According to DFT-HSE06, NaK$_2$SbS$_3$ in Cc has a computed least direct gap of 3.40 eV.

At the DFT-PBEsol level, AlCuNi in I4mm shows an energy of formation of -0.35 eV per atom.